Calculated properties

## Sr₅Mg₃Ge₄ [P-43m]
PBEsol results
electron effective mass: 0.11 electron masses

## Fe2VS4 [Cm]
r2SCAN results
electron effective mass: 1.50 electron masses

## K2VO(P2O7) [P4bm]
r²SCAN+U results
electron effective mass: 29.00 electron masses

## C18H4I4N4S4 [P-1], at 4 GPa
rVV10 results
remark: doubtful
electron effective mass: 0.83 electron masses

## Ra2ScO3Cl [P4/nmm]
r2SCAN results
electron effective mass: 0.69 electron masses

## Fr₂RbBiF₆ [Fm-3m]
HSE12 results
electron effective mass: 1.26 electron masses

## KPbSb [P63mc]
r2SCAN results
remark: doubtful
electron effective mass: 0.25 electron masses

## InBiS₂ [R3m]
r2SCAN results
electron effective mass: 0.45 electron masses